DFT results

Formula  Space group  Method  Volume of the unit cell (hexagonal axes, Z = 6) [Å³]
ilmenite CdSnO3  R-3  HSE06  392.2